- ScSeS [P2_1, #4]: DFT-r2SCAN (remark: has imaginary modes; without LO-TO splitting) highest optical phonon frequency at Γ 323 cm^-1
- C3HBrTe3 [P21/c], at 4 GPa: rVV10 cell volume per atom 20 A^3/atom
- AlB2P3 [P3m1]: DFT-HSE06 softest optical mode frequency at q = 0 (negative if unstable) 121.7 cm^-1
- BaSr3Ag [Pm-3m]: DFT-r2SCAN NN Sr–Ag separation 3.18 Å, NN Ba–Sr separation 4.49 Å
- Bi4Mn3ScO12 [C2]: DFT-HSE06 (remark: the magnetic order is undecided) highest magnetic moment on any atom 3.32 μ_B, magnetization 0.55 T, energy gain of the FM state over the most stable alternative spin configuration 0.0 meV per magnetic atom
- CaY3Ir [P2_1/m, #11]: DFT-r2SCAN cell volume per atom 31 A^3/atom
- Fe5Rh2Pt [I4/mmm, #139]: DFT-r2SCAN Fe–Fe nearest-neighbor distance 2.57 Å, NN Fe–Pt separation 2.57 Å, NN Fe–Rh separation 2.58 Å
- HfTiPdAg [P4mm, #99]: DFT-r2SCAN N(EF) 0.50 per eV per atom
- CsRbTeF6 [P3, #143]: DFT-r2SCAN hull distance 3 meV atom⁻¹, atomisation energy per atom 3.65 eV per atom, crystallographic density Dx 4.52 g/cm^3, SOC-corrected formation energy -2.640 eV per atom
- α-quartz silicon(IV) oxide, nitrogen-carbon pair (N_O–C_O): PBE0 (remark: C_O–N_O(-3) may not be converged) binding energy Eb for (C_O–N_O)^{3-} formed from C_O^{2-} + N_O^{-} (positive = bound) -1.28 eV
- Sr8RuRh3 [Pm-3m]: DFT-r2SCAN softest optical mode frequency at q = 0 (negative if unstable) -44.96 cm^-1
- CoNi5 [P4/mmm, #123], +1.6% uniaxial strain along [110]: MACE-MPA-0 (machine-learned potential) (remark: without LO-TO splitting) highest optical phonon frequency at Γ 264 cm^-1
- Mg2Rh5AlB2 [P4/mbm, #127], gallium at the boron position, 1 in 8: BEEF-vdW electronic density of states near the Fermi level (within about 0.4 eV) 0.291 states/eV per atom
- Pd2Pt3B2 [C2/m, #12]: DFT-r2SCAN unscreened plasma frequency 5.00 eV, vF,rms 6.01 ×10⁵ m/s, figure of merit ρ0λ 12.5 ×10⁻¹⁶ Ω m², minimum unscreened plasma frequency 4.56 eV, maximum Drude plasma frequency 5.51 eV, resistivity scaling figure of merit ρλ for the best axis 11.0 ×10⁻¹⁶ Ω m²
- LiSr3MoO6 [C2/c, #15]: r2SCAN+U hull distance 0.0 meV atom⁻¹, crystallographic density Dx 5.04 g/cm^3
- argentic oxide [I4_1/a, #88]: HSE06 + SOC Seebeck coefficient at zero doping and 600 K with 1/τ(E) ∝ DOS(E) -347 μV/K, Seebeck coefficient at zero doping and 900 K with 1/τ(E) ∝ DOS(E) -256 μV/K
- orthorhombic OsB2 [Pmmn]: r2SCAN + SOC (remark: The undoped crystal's own electrons and holes change the coefficient by 10 μV/K or more up to 10²¹ per cm³ at 300 K, up to 10²¹ at 600 K and up to 10²¹ at 900 K, and the second set's often at heavier doping and lower temperature too. Those values, of which some even have their sign reversed, hang on the overlap, and on giving electrons and holes the same relaxation time. r2SCAN can close a real gap. HSE06 gives these bands no gap) intrinsic σ/τ along c at 300 K 390 ×10¹⁸ per Ω m s, intrinsic σ/τ along c at 600 K 390 ×10¹⁸ per Ω m s, intrinsic σ/τ along c at 900 K 400 ×10¹⁸ per Ω m s
- DySbTe3 [R3m, #160]: r2SCAN+rVV10 E_form -0.9 eV per atom
- Sr3Cu4Zn4 [Immm, #71]: DFT-r2SCAN CIE L* 87, colour parameter a* -1, b* value 4, metric chroma C*ab 4
- Hf2ZrRh [P4/mmm], +0.8% uniaxial strain along [110]: DFT-PBEsol electronic density of states near the Fermi level (within about 0.2 eV) 0.903 states/eV per atom, average Fermi velocity 3.574 10⁵ m/s, total energy per atom referenced to zero strain 0.512 meV atom⁻¹, uniaxial normal stress (compression negative) 1.073 GPa
- ZnMnFe4O8 [F-43m, #216]: r2SCAN+U shifted to the HSE06 gap α at 589 nm (direct transitions only) 0.29 per μm, ideal solar cell efficiency η (thickness L = 0.5 μm, direct absorption) 14.1 %
- Nb3Se4(10-10)/TiN(100) interface: r2SCAN+rVV10 W_sep 1.42 J/m^2, shortest nearest-neighbor distance across the interface 2.15 Å, work function of the film minus that of the substrate 0.875 eV
- half-Heusler YbPtSb: DFT-r2SCAN cell volume per atom 24 A^3/atom
- RbLiY2O4 [Cmcm, #63]: DFT-r2SCAN NN Li–O separation 1.92 Å, NN Y–O separation 2.24 Å, NN Rb–O separation 2.91 Å